r²SCAN + spin-orbit coupling predicts that electrons in CaPdP2O7 [Imma] (remark: The undoped crystal's own electrons and holes change the coefficient by 10 μV/K or more up to 10¹⁹ per cm³ at 600 K and up to 10²⁰ at 900 K, and the second set's often at heavier doping and lower temperature too. Those values, of which some even have their sign reversed, hang on the gap, and on giving electrons and holes the same relaxation time. r2SCAN usually makes a gap too narrow. HSE06 gives these bands a gap of 2.38 eV) has a thermoelectric power at 600 K and a carrier density of 1e+18 cm⁻³ of 147 μV/K, a thermoelectric power at 600 K and a carrier density of 1e+19 cm⁻³ of -513 μV/K, a thermoelectric power at 600 K and a carrier density of 1e+20 cm⁻³ of -343 μV/K and a thermoelectric power at 600 K and a carrier density of 1e+21 cm⁻³ of -144 μV/K.
r²SCAN + spin-orbit coupling predicts that holes in LaBiO4 [P2_1/c] (remark: The undoped crystal's own electrons and holes change the coefficient by 10 μV/K or more up to 10¹⁸ per cm³ at 900 K, and the second set's often at heavier doping and lower temperature too. Those values hang on the gap, and on giving electrons and holes the same relaxation time. r2SCAN usually makes a gap too narrow. HSE06 gives these bands a gap of 2.23 eV) has a thermoelectric power at 600 K and a carrier density of 1e+18 cm⁻³ of 758 μV/K, a thermoelectric power at 600 K and a carrier density of 1e+19 cm⁻³ of 560 μV/K, a thermoelectric power at 600 K and a carrier density of 1e+20 cm⁻³ of 362 μV/K and a thermoelectric power at 600 K and a carrier density of 1e+21 cm⁻³ of 172 μV/K.
r²SCAN + spin-orbit coupling gives electrons in CdZn3S4 [P-43m] a thermoelectric power at 600 K and a carrier density of 1e+18 cm⁻³ of -372 μV/K, a thermoelectric power at 600 K and a carrier density of 1e+19 cm⁻³ of -185 μV/K and a thermoelectric power at 600 K and a carrier density of 1e+20 cm⁻³ of -59 μV/K.
HSE06 + spin-orbit coupling predicts that electrons in triclinic Ca2P2O7·2H2O has a thermoelectric power at 600 K and a carrier density of 1e+18 cm⁻³ of -503 μV/K, a thermoelectric power at 600 K and a carrier density of 1e+19 cm⁻³ of -307 μV/K and a thermoelectric power at 600 K and a carrier density of 1e+20 cm⁻³ of -131 μV/K.
r²SCAN + spin-orbit coupling gives holes in SrZnSn [P6_3/mmc] (remark: The undoped crystal's own electrons and holes change the coefficient by 10 μV/K or more up to 10²⁰ per cm³ at 300 K, up to 10²⁰ at 600 K and up to 10²⁰ at 900 K, and the second set's often at heavier doping and lower temperature too. Those values, of which some even have their sign reversed, hang on the overlap, and on giving electrons and holes the same relaxation time. r2SCAN can close a real gap. HSE06 gives these bands no gap) a thermoelectric power at 600 K and a carrier density of 1e+18 cm⁻³ of -22 μV/K, a thermoelectric power at 600 K and a carrier density of 1e+19 cm⁻³ of -20 μV/K and a thermoelectric power at 600 K and a carrier density of 1e+21 cm⁻³ of 28 μV/K.
HSE06 + spin-orbit coupling gives electrons in SrGaAsO [P6_3mc] a thermoelectric power at 600 K and a carrier density of 1e+18 cm⁻³ of -452 μV/K, a thermoelectric power at 600 K and a carrier density of 1e+19 cm⁻³ of -265 μV/K and a thermoelectric power at 600 K and a carrier density of 1e+20 cm⁻³ of -118 μV/K.
HSE06 + spin-orbit coupling gives electrons in In2TeS5 [P1] a thermoelectric power at 600 K and a carrier density of 1e+18 cm⁻³ of -639 μV/K, a thermoelectric power at 600 K and a carrier density of 1e+19 cm⁻³ of -442 μV/K, a thermoelectric power at 600 K and a carrier density of 1e+20 cm⁻³ of -252 μV/K and a thermoelectric power at 600 K and a carrier density of 1e+21 cm⁻³ of -91 μV/K.
r²SCAN + spin-orbit coupling predicts that holes in La3ONSe2 [C2/m] has a thermoelectric power at 600 K and a carrier density of 1e+18 cm⁻³ of 718 μV/K, a thermoelectric power at 600 K and a carrier density of 1e+19 cm⁻³ of 520 μV/K, a thermoelectric power at 600 K and a carrier density of 1e+20 cm⁻³ of 323 μV/K and a thermoelectric power at 600 K and a carrier density of 1e+21 cm⁻³ of 137 μV/K.
HSE06 + spin-orbit coupling gives electrons in LiBiO2 [Ibam] a thermoelectric power at 600 K and a carrier density of 1e+18 cm⁻³ of -631 μV/K, a thermoelectric power at 600 K and a carrier density of 1e+19 cm⁻³ of -433 μV/K, a thermoelectric power at 600 K and a carrier density of 1e+20 cm⁻³ of -237 μV/K and a thermoelectric power at 600 K and a carrier density of 1e+21 cm⁻³ of -70 μV/K.
r²SCAN + spin-orbit coupling predicts that electrons in KPO2F2 (potassium difluorophosphate) [Pnma] has a thermoelectric power at 600 K and a carrier density of 1e+18 cm⁻³ of -511 μV/K, a thermoelectric power at 600 K and a carrier density of 1e+19 cm⁻³ of -314 μV/K and a thermoelectric power at 600 K and a carrier density of 1e+20 cm⁻³ of -136 μV/K.
HSE06 + spin-orbit coupling gives electrons in VP2 [C2/m] a thermoelectric power at 600 K and a carrier density of 1e+18 cm⁻³ of -15 μV/K, a thermoelectric power at 600 K and a carrier density of 1e+19 cm⁻³ of -16 μV/K, a thermoelectric power at 600 K and a carrier density of 1e+20 cm⁻³ of -29 μV/K and a thermoelectric power at 600 K and a carrier density of 1e+21 cm⁻³ of -49 μV/K.
HSE06 + spin-orbit coupling gives electrons in ε-vanadyl phosphate [Cc] a thermoelectric power at 600 K and a carrier density of 1e+18 cm⁻³ of -766 μV/K, a thermoelectric power at 600 K and a carrier density of 1e+19 cm⁻³ of -568 μV/K, a thermoelectric power at 600 K and a carrier density of 1e+20 cm⁻³ of -372 μV/K and a thermoelectric power at 600 K and a carrier density of 1e+21 cm⁻³ of -190 μV/K.